{"compound": "(100) CrW5 surface", "space_group": "C2/m, monoclinic", "system": "9.3 Å thick film", "method": "PBEsol+DMFT", "Sommerfeld coefficient γ [mJ/(mol K²)]": 10.860}
{"compound": "Pt4CoRhCu8", "space_group": "P2/m", "method": "PBEsol+DMFT", "Sommerfeld coefficient γ [mJ/(mol K²)]": 82.80}
{"compound": "face-centered cubic Rh", "system": "uniaxial [110] strain of +1%", "method": "PBEsol+DMFT", "Sommerfeld coefficient γ [mJ/(mol K²)]": 3.738, "measured": "unstrained Rh (fcc, Fm-3m): Sommerfeld coefficient 4.7 mJ/(mol K²)"}
{"compound": "Fe3B", "space_group": "I-42m", "system": "-3.6% biaxial strain in the (100) plane", "method": "PBEsol+DMFT", "Sommerfeld coefficient γ [mJ/(mol K²)]": 36.772}